Calculated properties

Task: estimate the MACE-MPA-0 (machine-learned potential) result for monoclinic Al2GaIn2P3Sb2 (Cm, no. 8).
Answer: longitudinal acoustic velocity (polycrystalline average) 4.890 km s⁻¹, vt (polycrystal) 2.586 km s⁻¹ and ΘD (elastic) 290.4 K

Q: What does GGA-PBEsol give for monoclinic Al4Cu5Co (C2/m, no. 12)?
A: The longitudinal acoustic velocity (polycrystalline average) is 6.010 km s⁻¹, the vt (polycrystal) is 3.280 km s⁻¹ and the ΘD (elastic) is 461.7 K.

Task: estimate the GGA-PBEsol result for cubic Cu4PtU (F-43m, no. 216).
Answer: longitudinal acoustic velocity (polycrystalline average) 4.562 km s⁻¹, vt (polycrystal) 2.312 km s⁻¹ and ΘD (elastic) 321.2 K

Q: What does GGA-PBEsol give for orthorhombic Hf2SiGe (Pmn21, no. 31)?
A: The longitudinal acoustic velocity (polycrystalline average) is 4.928 km s⁻¹, the vt (polycrystal) is 2.826 km s⁻¹ and the ΘD (elastic) is 361.9 K.

Q: What does PET-OMAD-S (machine-learned potential) give for cubic Mn2MoSi (Fm-3m, no. 225)?
A: The longitudinal acoustic velocity (polycrystalline average) is 7.054 km s⁻¹, the vt (polycrystal) is 3.652 km s⁻¹ and the ΘD (elastic) is 535.7 K.

Q: What does BEEF-vdW give for cubic AgCa3Sr (Pm-3m, no. 221)?
A: The longitudinal acoustic velocity (polycrystalline average) is 3.638 km s⁻¹, the vt (polycrystal) is 2.046 km s⁻¹ and the ΘD (elastic) is 194.0 K.

Q: What does SevenNet-0 (machine-learned potential) give for cubic Pt3NiRu4P4 (P-43m, no. 215)?
A: The longitudinal acoustic velocity (polycrystalline average) is 5.272 km s⁻¹, the vt (polycrystal) is 2.074 km s⁻¹ and the ΘD (elastic) is 287.4 K.

Task: estimate the AM05 result for half-Heusler AlLiSi.
Answer: longitudinal acoustic velocity (polycrystalline average) 8.428 km s⁻¹, vt (polycrystal) 5.321 km s⁻¹ and ΘD (elastic) 673.9 K

Q: What does PET-OMat-S (machine-learned potential) give for cubic NpN (Fm-3m, no. 225)?
A: The longitudinal acoustic velocity (polycrystalline average) is 3.884 km s⁻¹, the vt (polycrystal) is 2.085 km s⁻¹ and the ΘD (elastic) is 285.6 K.

Task: estimate the GGA-PBEsol result for orthorhombic Al5FePdSr (Imm2, no. 44).
Answer: longitudinal acoustic velocity (polycrystalline average) 5.420 km s⁻¹, vt (polycrystal) 3.058 km s⁻¹ and ΘD (elastic) 386.4 K

Q: What does r2SCAN meta-GGA give for Mg3BeSe4 (P-43m)?
A: The longitudinal acoustic velocity (polycrystalline average) is 5.019 km s⁻¹, the vt (polycrystal) is 2.589 km s⁻¹ and the ΘD (elastic) is 300.3 K.

Q: What does PET-OMat-S (machine-learned potential) give for cubic Bi4IrCo3Ti4 (P-43m, no. 215)?
A: The longitudinal acoustic velocity (polycrystalline average) is 4.414 km s⁻¹, the vt (polycrystal) is 2.311 km s⁻¹ and the ΘD (elastic) is 288.3 K.

Q: What does GGA-PBEsol give for orthorhombic GaMoHf (Imma, no. 74)?
A: The longitudinal acoustic velocity (polycrystalline average) is 5.045 km s⁻¹, the vt (polycrystal) is 2.752 km s⁻¹ and the ΘD (elastic) is 356.1 K.